With r2SCAN meta-GGA, we obtain for BaLaNi2As2 (P-3m1) a Ba 5d contribution to N(EF) in states per eV per Ba atom of 0.13, a La 5d contribution to N(EF) in states per eV per La atom of 0.23, a La 4f contribution to N(EF) in states per eV per La atom of 0.046, a Ni 3d contribution to N(EF) in states per eV per Ni atom of 0.47, an As 4s contribution to N(EF) in states per eV per As atom of 0.009 and an As 4p contribution to N(EF) in states per eV per As atom of 0.25. Calculations on electrons in Cd2Sn2AsP3 (C2) with HSE06+SOC yield a Seebeck coefficient at 900 K and a carrier concentration of 1e+18 cm⁻³ of -322 μV K⁻¹ and a Seebeck coefficient at 900 K and a carrier concentration of 1e+19 cm⁻³ of -151 μV K⁻¹. In experiments on TiB2 (P6/mmm), the shear modulus is 259 GPa (ceramic, extrapolated to zero porosity) and the Young's modulus is 551 GPa (hexagonal, ceramic, hot pressed). With r2SCAN meta-GGA, we obtain for AlB2-type titanium diboride a rigidity modulus of 268 GPa and an elastic modulus (E) of 599 GPa. Calculations on HfRhZn2 (Pmmn) with r2SCAN meta-GGA yield an average QTAIM charge of Hf of 1.62 e, an average QTAIM charge of Rh of -1.25 e and an average QTAIM charge of Zn of -0.19 e. Calculations on CaNi6Ga6 (Immm) with r2SCAN meta-GGA yield a product of resistivity and electron mean free path along the least favourable axis of 26.5 ×10⁻¹⁶ Ω m². With r²SCAN+U, we obtain for tetragonal MnSn2O6 (P42/mnm, tetragonal) a Nv at room temperature of 2.5e+19 cm⁻³, a splitting between the top valence band and the next same-spin band of 0.35 eV and an absolute energy difference between the majority- and minority-spin VBMs of 0.11 eV. With r2SCAN meta-GGA, we obtain for monoclinic SrCu(SeO3)2 (C2/c, monoclinic) (temp. 600 K) a κL ∥ a (within one 100 nm grain) of 0.96 W/mK, a b-axis lattice thermal conductivity of a single 100 nm grain of 1.9 W/mK and a lattice thermal conductivity along the c axis within a single 100 nm grain of 1.4 W/mK. With r2SCAN meta-GGA, we obtain for orthorhombic Sc13Hf3 (Amm2, orthorhombic) an occupation n_3d per Sc atom of 1.8, an occupied Sc 3d band centre relative to EF of -0.95 eV, an occupation n_5d per Hf atom of 3.2 and an occupied Hf 5d band centre relative to EF of -1.09 eV. Calculations on monoclinic Y6SiSe2S3 (C2/m, monoclinic) with r2SCAN meta-GGA yield a plasma frequency ωp of 4.16 eV, a root-mean-square Fermi velocity of 6.48 ×10⁵ m/s, a product of resistivity and mean free path of 19.5 ×10⁻¹⁶ Ω m², a smallest principal plasma frequency of 3.89 eV, a maximum Drude plasma frequency of 4.55 eV and a resistivity–mean free path product along the best axis of 16.9 ×10⁻¹⁶ Ω m². Calculations on CuBr2 (C2/m) with r²SCAN+rVV10 and HSE06 yield an electronic dielectric constant of 4.80, an ε_ion of 2.26, a real part of the refractive index of 2.19, a birefringence Δn of 0.758, a reflectance in the transparent region below the gap of 0.139 and an electronic polarizability αe of 10.0 Å³ per formula unit. Calculations on orthorhombic ordered Cd0.75Zn0.25O (Pmn21, orthorhombic) with r²SCAN with HSE06 band edges yield a p-type limit of EF − EV of 0.34 eV and an n-type doping limit (E_CBM − EF) of -2.29 eV. Calculations on triclinic PdSCl2 (P-1, triclinic) with r²SCAN+rVV10 yield a hole effective mass along a direction 15° from [11−1] of 1.5 m0, a hole effective mass along a direction 4° from [111] of 7.7 m0 and a hole effective mass along a direction 21° from [1−10] of 16 m0. Calculations on orthorhombic FeCo (Cmmm, orthorhombic) with r2SCAN meta-GGA yield an average interband contribution to Im(ε) in the 800–2500 nm range of 17. Calculations on a neutral Co vacancy defect in tetragonal CoNiSi4 (P4/mmm, tetragonal) (Co-rich limit) with r2SCAN meta-GGA yield an energy of formation with atoms fixed at their unrelaxed positions of 3.13 eV and a change in total magnetic moment of 0.0 Bohr magnetons. Calculations on Ba5Pt2O9 (P321) with r²SCAN with HSE06 band edges yield a p-type limit of EF − EV of 0.96 eV and an n-type doping limit (E_CBM − EF) of 1.83 eV. Calculations on tetragonal TaV2Ga2 (P4/mbm, tetragonal) with r2SCAN meta-GGA yield a Ta 5d contribution to N(EF) in states per eV per Ta atom of 0.41, a V 3d contribution to N(EF) in states per eV per V atom of 0.66, a Ga 4s contribution to N(EF) in states per eV per Ga atom of 0.005 and a Ga 4p contribution to N(EF) in states per eV per Ga atom of 0.057.